DFT results

crystal & symmetry & functional & result \\
\hline
TmV17B36 & P6/mmm & DFT-PBEsol & unit-cell volume (Z = 1) 422.8 Å³ \\
TiTe & #187 & PET-OMat-S (machine-learned potential) & volume of the conventional unit cell 42.82 Å³; number of formula units Z 1 \\
monoclinic Na$_{3}$YCl$_{6}$ & #14 & DFT-r2SCAN & conventional cell volume 500.4 Å³; number of formula units Z 2 \\
Au4Zn & Imma & DFT-r2SCAN & unit-cell volume (20 atoms) 434.6 Å³ \\